DFT results

Q: What does DFT-r2SCAN give for GeLa2Mg6Si (Amm2)?
A: The near-Fermi-level density of states (DOS, window half-width ≈ 0.2 eV) is 0.431 states/eV per atom.

Task: estimate the DFT-r2SCAN result for Ba2Pd3AuSn4 (P-4m2).
Answer: principal EFG component Vzz at the Ba site 1.85 ×10²¹ V/m², EFG asymmetry parameter η at the Ba site 0.04, Ba quadrupolar coupling constant CQ (absolute value) 10.5 MHz and frequency of the uppermost Ba NQR line 5.28 MHz

Q: What does r2SCAN+U give for Li2CuW2O8 (P-1)?
A: The shear modulus G is 54 GPa and the modulus of elasticity in tension is 135 GPa.

Q: What does r2SCAN+U+rVV10 give for Br8Fe2RbTl (P-1)?
A: The a-axis electron effective mass is 3.5 m₀ and the me* (3° from c*) is 42 m₀.